Computed values

## NbAsO₄ (P1̄)
r2SCAN results
r2SCAN band gap without spin-orbit coupling: 2.97 eV

## thallium silver iodide TlAgI₂ (I4/mcm), conduction-band electrons
r2SCAN+SOC results
S at carrier concentration 1e+18 cm⁻³ and T = 600 K: -508 μV K⁻¹
S at carrier concentration 1e+19 cm⁻³ and T = 600 K: -312 μV K⁻¹
S at carrier concentration 1e+20 cm⁻³ and T = 600 K: -136 μV K⁻¹

## PbK₂F₂Cl₂ (I4/mmm)
r2SCAN+rVV10+SOC results
formation energy per atom: -2.3 eV per atom

## C₁₆H₃₂O₄ (P1̄)
r2SCAN+rVV10 results
pressure coefficient of the band gap dE_g/dP: -9.2 meV/GPa
calculated derivative of the band gap with respect to ln V: 0.10 eV
calculated volume deformation potential of the minimum direct band gap: 0.19 eV
K: 11.0 GPa

## Pb₂MgS₂Se (Immm)
r2SCAN results
formation energy per atom: -0.9 eV per atom

## Nb2GaAl3 (R-3m)
PBEsol results
bulk modulus K: 149 GPa

## SrScO₅As (C2/c)
r2SCAN results
largest phonon frequency in the Brillouin zone: 878 cm^-1
maximum ωLO(Γ): 875 cm^-1
average phonon frequency ⟨ω⟩: 367 cm^-1
ΘD from the first moment of the phonon DOS: 704 K
largest phonon band gap: 53 cm^-1
phonon zero-point energy EZP: 68.2 meV per atom

## strontium cobalt scandium oxide Sr₂CoScO₆ (C2/m)
r2SCAN+U results
plasma frequency: 1.39 eV
rms Fermi velocity ⟨v_F²⟩^(1/2): 1.84 ×10⁵ m/s
product of resistivity and mean free path: 50.6 ×10⁻¹⁶ Ω m²
minimum plasma frequency: 1.25 eV
largest principal plasma frequency: 1.46 eV
ρ × λ (best axis): 46.6 ×10⁻¹⁶ Ω m²

## MoK₂O₂F₄ (Cm)
r2SCAN+rVV10 results
rigidity modulus: 19 GPa
elastic modulus (E): 48 GPa

## Sn₃SeTe₂ (P3̄m1), P3m1 configuration, 17% heteroatomic pairs
LDA results
remark: doubtful: it includes the strain energy of another functional's geometry
energy relative to the P3̄m1 ordering with 33% unlike pairs: 1.214 meV per atom

## Zr₅Si₃Bi (P6₃/mcm)
r2SCAN results
plasma frequency: 2.64 eV
rms Fermi velocity ⟨v_F²⟩^(1/2): 3.71 ×10⁵ m/s
product of resistivity and mean free path: 29.1 ×10⁻¹⁶ Ω m²
minimum plasma frequency: 2.11 eV
largest principal plasma frequency: 3.47 eV
ρ × λ (best axis): 18.6 ×10⁻¹⁶ Ω m²

## Ca-Au-In compound Ca₈AuIn₂ (C2/m)
r2SCAN results
reflectivity for light of wavelength 450 nm: 54 %
reflectivity for light of wavelength 550 nm: 55 %
reflectivity for light of wavelength 633 nm: 59 %
reflectivity for light of wavelength 650 nm: 61 %

## NaBC₆H₃F₅ (P2₁), (102̄) facet, outermost layer F, subsurface H, from the bulk band edges
r2SCAN+rVV10 results
surface ionization potential (IP): 6.2 eV

## zircon (ZrSiO₄), Al substituting for Zr
r2SCAN with HSE06 band edges results
(1−/0) acceptor level above the valence band: 1.26 eV
(1−/0) acceptor level below the conduction band: 5.19 eV

## Zr-Rh-Au-Al compound Zr₃Rh₂AuAl₃ (P6̄2m), (101̄0) facet, slab thickness = 12.5 Å
HSE06 results
remark: doubtful: it includes the strain energy of another functional's geometry
surface energy: 2.2 J/m^2

## alpha-tin(II) oxide, Na–Na defect pair (Na_{Sn}–Na_{Sn})
HSE06 results
net spin moment at charge -2: 0 μB

## Fe3Pd3Pt2 (Pmmm)
r2SCAN results
calculated band gap including spin-orbit coupling: 0.00 eV

## Ag-Au-Ga compound Ag₂Au₄Ga₃ (Cmce)
r2SCAN results
principal component of the electric field gradient at the silver site: -3.88 ×10²¹ V/m²
asymmetry parameter of the electric field gradient at Ag: 0.08

## V-Fe compound V₆Fe₇ (R3̄m)
r2SCAN results
bulk modulus K: 155 GPa

## aluminum tin oxide Al₄SnO₇ (Pmn2₁), calculated at 600 K
r2SCAN results
phonon frequency below which 50% of the heat is carried: 52 cm^-1
phonon frequency below which 90% of the heat is carried: 332 cm^-1

## BaS(100) on a PbTe(100) substrate
r2SCAN+rVV10 results
work of separation per unit area: 0.704 J/m^2
d_min (film–substrate): 3.14 Å
interface dipole Δ: -1.56 eV

## strontium indium arsenide Sr₂InAs₂ (Cmc2₁)
HSE06 results
calculated E_gap: 0.0 eV

## Mg-In compound Mg₄In (Imma)
r2SCAN results
mass density: 3.13 g/cm^3

## Hg3SnO2F6 (R-3m)
B3LYP, of the electrons alone, at long wavelengths results
optical birefringence: 0.351
optical refractive index: 1.773

## Mg-Pd-Ag compound Mg₃Pd₂Ag₃ (P6̄2m)
HSE06 results
density of states within about 0.2 eV of the Fermi energy: 0.274 states/eV per atom

## Ta-Ni-Ru-Sn compound Ta₂NiRuSn₂ (I4̄2d)
HSE06+SOC results
undoped electrical conductivity over relaxation time at 300 K: 5.5e-06 ×10¹⁸ per Ω m s
undoped electrical conductivity over relaxation time at 600 K: 0.0088 ×10¹⁸ per Ω m s
undoped electrical conductivity over relaxation time at 900 K: 0.15 ×10¹⁸ per Ω m s

## silver aluminum sulfide Ag₃AlS₄ (I4̄2m)
MACE-MPA-0 (machine-learned potential) results
wavenumber of the lowest-lying optical phonon at the Brillouin zone centre (negative if imaginary): 45.21 cm^-1

## ReTeS (F-43m)
r2SCAN shifted to the HSE06 gap results
direct-transition absorption coefficient α(589 nm): 23 per μm
photovoltaic efficiency limit of a 0.5 μm film from direct optical transitions: 10.9 %

## bismuth gallium ruthenium oxide BiGaRuO₆ (P4₂nm), recoil-free γ-ray resonance absorption by ruthenium-99
r2SCAN results
Ru Mössbauer isomer shift with respect to ruthenium metal: -0.13 mm/s
signed quadrupole coupling constant (QCC) of Ru: 1.04 mm/s
principal component of the electric field gradient at the ruthenium site: 13.4 ×10²¹ V/m²
asymmetry parameter of the electric field gradient at Ru: 0.03

## Ba-Ga-Al compound BaGaAl (P4/nmm), Hg substituting for Ga, site fraction 1/8
LDA results
calculated highest occupied to lowest unoccupied eigenvalue gap: 0.000 eV

## tungsten rhenium sulfide WReS₄ (Pmmn), nanosheet, 3L
rVV10 results
cleaving energy: 0.5 J/m^2

## Pb₂CrO₇Te (P2₁/c)
r2SCAN results
energy above hull (E_hull): 0.0 meV per atom
atomization energy per atom: 4.38 eV per atom
mass density: 6.51 g/cm^3
formation energy per atom including spin-orbit coupling: -1.468 eV per atom